* TmAuS2 in No. 166, temperature: 300: Boltzmann equation in PET-OMat, on a structure that the potential relaxed and DFT didn't mean lattice thermal conductivity κL at room temperature (BTE, machine learning potential) 5.09 W/(m K), lattice contribution to the thermal conductivity at room temperature, maximum over all directions (Boltzmann transport, machine-learnt potential) 6.70 W/(m K), min. principal κL (300 K, BTE, MLIP) 4.28 W/(m K), κL,max/κL,min at room temperature (MLIP, BTE) 1.57, average isotopically pure lattice thermal conductivity at room temperature (BTE, machine-learning potential) 5.10 W/(m K), average phonon linewidth-to-frequency ratio at room temperature from the Boltzmann transport equation with a machine-learned interatomic potential 1.8 %
* Li4Sr4Cu3N5 in No. 65, temperature: 300: Boltzmann equation in PET-MAD, on a structure that the potential relaxed and DFT didn't mean lattice thermal conductivity κL at room temperature (BTE, machine learning potential) 9.65 W/(m K), average isotopically pure lattice thermal conductivity at room temperature (BTE, machine-learning potential) 10.08 W/(m K), average phonon linewidth-to-frequency ratio at room temperature from the Boltzmann transport equation with a machine-learned interatomic potential 1.9 %, ratio of coherences' conductivity κC to total lattice thermal conductivity at room temperature (Boltzmann equation, machine-learned force field) 4 %, fractional four-phonon scattering rate Γ4/Γ_tot of heat-carrying phonons at room temperature from the Boltzmann transport equation (BTE) using an ML interatomic potential 10 %, phonon mean free path at 50% cumulative lattice thermal conductivity at room temperature (BTE, machine-learning potential) 20.9 nm
* chalcopyrite CdSiAs2 in I-42d, temperature: 300: Boltzmann equation in PET-OMAD (on a structure that the potential relaxed and DFT didn't) mean lattice thermal conductivity κL at room temperature (BTE, machine learning potential) 6.10 W/(m K), lattice contribution to the thermal conductivity at room temperature, maximum over all directions (Boltzmann transport, machine-learnt potential) 6.20 W/(m K), min. principal κL (300 K, BTE, MLIP) 5.80 W/(m K), κL,max/κL,min at room temperature (MLIP, BTE) 1.08, average isotopically pure lattice thermal conductivity at room temperature (BTE, machine-learning potential) 6.20 W/(m K), average phonon linewidth-to-frequency ratio at room temperature from the Boltzmann transport equation with a machine-learned interatomic potential 1.2 %
* Zn2W3O8 in P63mc, temperature: 300: Boltzmann equation in PET-MAD, on a structure that the potential relaxed and DFT didn't mean lattice thermal conductivity κL at room temperature (BTE, machine learning potential) 11.48 W/(m K), lattice contribution to the thermal conductivity at room temperature, maximum over all directions (Boltzmann transport, machine-learnt potential) 14.14 W/(m K), min. principal κL (300 K, BTE, MLIP) 6.17 W/(m K), κL,max/κL,min at room temperature (MLIP, BTE) 2.29, average isotopically pure lattice thermal conductivity at room temperature (BTE, machine-learning potential) 11.72 W/(m K), average phonon linewidth-to-frequency ratio at room temperature from the Boltzmann transport equation with a machine-learned interatomic potential 1.1 %
* La2O2Se in No. 164, temperature: 300: Boltzmann equation in PET-MAD, on a structure that the potential relaxed and DFT didn't mean lattice thermal conductivity κL at room temperature (BTE, machine learning potential) 8.24 W/(m K), lattice contribution to the thermal conductivity at room temperature, maximum over all directions (Boltzmann transport, machine-learnt potential) 8.72 W/(m K), min. principal κL (300 K, BTE, MLIP) 7.30 W/(m K), κL,max/κL,min at room temperature (MLIP, BTE) 1.19, average isotopically pure lattice thermal conductivity at room temperature (BTE, machine-learning potential) 8.38 W/(m K), average phonon linewidth-to-frequency ratio at room temperature from the Boltzmann transport equation with a machine-learned interatomic potential 1.8 %
* PbTeS3 in No. 198, temperature: 300: Boltzmann equation in PET-MAD, on a structure that the potential relaxed and DFT didn't mean lattice thermal conductivity κL at room temperature (BTE, machine learning potential) 0.53 W/(m K), lattice contribution to the thermal conductivity at room temperature, maximum over all directions (Boltzmann transport, machine-learnt potential) 0.53 W/(m K), min. principal κL (300 K, BTE, MLIP) 0.53 W/(m K), κL,max/κL,min at room temperature (MLIP, BTE) 1.00, average isotopically pure lattice thermal conductivity at room temperature (BTE, machine-learning potential) 0.54 W/(m K), average phonon linewidth-to-frequency ratio at room temperature from the Boltzmann transport equation with a machine-learned interatomic potential 4.4 %
* SrMg2TeO6 in No. 12, temperature: 300: Boltzmann equation in PET-MAD, on a structure that the potential relaxed and DFT didn't mean lattice thermal conductivity κL at room temperature (BTE, machine learning potential) 7.74 W/(m K), lattice contribution to the thermal conductivity at room temperature, maximum over all directions (Boltzmann transport, machine-learnt potential) 9.98 W/(m K), min. principal κL (300 K, BTE, MLIP) 5.58 W/(m K), κL,max/κL,min at room temperature (MLIP, BTE) 1.79, average isotopically pure lattice thermal conductivity at room temperature (BTE, machine-learning potential) 7.86 W/(m K), average phonon linewidth-to-frequency ratio at room temperature from the Boltzmann transport equation with a machine-learned interatomic potential 1.4 %
* PdP8 in C2/m, temperature: 300: Boltzmann equation in PET-MAD, on a structure that the potential relaxed and DFT didn't mean lattice thermal conductivity κL at room temperature (BTE, machine learning potential) 12.80 W/(m K), average isotopically pure lattice thermal conductivity at room temperature (BTE, machine-learning potential) 12.96 W/(m K), average phonon linewidth-to-frequency ratio at room temperature from the Boltzmann transport equation with a machine-learned interatomic potential 0.7 %, ratio of coherences' conductivity κC to total lattice thermal conductivity at room temperature (Boltzmann equation, machine-learned force field) 1 %, fractional four-phonon scattering rate Γ4/Γ_tot of heat-carrying phonons at room temperature from the Boltzmann transport equation (BTE) using an ML interatomic potential 7 %, phonon mean free path at 50% cumulative lattice thermal conductivity at room temperature (BTE, machine-learning potential) 45.0 nm